V2Mo2O7 (space group P-1, No. 2) | r2SCAN meta-GGA | net moment: 4.00 μB per formula unit
Hf3ZrO8 (space group P-42m) | r2SCAN meta-GGA | net moment: 0.00 μB per formula unit